According to r2SCAN, Bi₂ClO₄Y (P4/mmm) has an in-plane electron effective mass m*_ab of 0.25 m₀ and an electron effective mass m_e* along the c direction of 0.46 m₀.
At the r²SCAN+rVV10 level, C₆H₃KN₈O₉ (P1̄) shows a m_e* at 6° from the (100) plane normal of 3.9 m₀, an electron m* at 8° relative to [011̄] of 9.1 m₀ and an electron m* at 18° relative to [011] of 25 m₀.
At the r²SCAN+rVV10 level, C₁₀H₁₄O (Cmc2₁) shows an effective mass of electrons along the crystallographic a axis of 2.8 m₀, an electron effective mass m_e* along the c direction of 3.9 m₀ and an effective mass of electrons along the crystallographic b axis of 5.5 m₀.
According to r²SCAN+rVV10, F₂Np₃O₈ (P1̄) has an electron m* at 5° relative to [11̄0] of 4.4 m₀ and an electron m* at 6° relative to [110] of 15 m₀.
According to r2SCAN, Br₂Ca₆IN₃ (P3̄m1) has an in-plane electron effective mass m*_ab of 0.58 m₀ and an electron effective mass m_e* along the c direction of 0.67 m₀.
According to r2SCAN, CuF₉Pd₃ (Cc) has an effective mass of electrons along the crystallographic b axis of 30 m₀ and an electron effective mass at 10° from c* of 32 m₀.
According to r²SCAN+rVV10, AgBr₄Pu (C2/m) has an effective mass of electrons along the crystallographic a axis of 48 m₀.
According to r²SCAN+rVV10, ordered Hg₀.₅Zn₀.₅Te (Pna2₁) has an electron effective mass m_e* along the c direction of 0.058 m₀, an effective mass of electrons along the crystallographic b axis of 0.064 m₀ and an effective mass of electrons along the crystallographic a axis of 0.067 m₀.